DFT results

Calculations on Ca4Mg4O(PO4)4F3 [C2] with r2SCAN yield an electron density-of-states effective mass of 13 m0, an effective density of states at the conduction band edge at 300 K of 1.2e+21 cm⁻³, an energy offset of the next same-spin conduction band of 4.62 eV, an opposite-spin CB edge relative to the overall CB minimum of 4.64 eV, an effective hole mass of 12 m0 and a hole DOS mass m_dh of 14 m0. Calculations on Tl2AgBiF6 [C2/m] with r2SCAN yield an electron density-of-states effective mass of 2.6 m0, an effective density of states at the conduction band edge at 300 K of 1.1e+20 cm⁻³, an energy distance from the lowest conduction band to the next of 0.62 eV, an effective hole mass of 1.2 m0, a hole DOS mass m_dh of 1.4 m0 and a 300 K effective density of valence-band states N_V of 4.1e+19 cm⁻³.